## ZrNb2Ir (F-43m)
DFT (r2SCAN) results
convex hull distance ΔE$_{hull}$: 108 meV/atom
cohesive energy E$_c$: 6.84 eV per atom
N(E$_F$): 0.68 per eV per atom
unenhanced Sommerfeld coefficient γ: 6.44 mJ/(mol K²)
ρ: 11.13 g/cm³
formation energy per atom including spin-orbit coupling: -0.429 eV per atom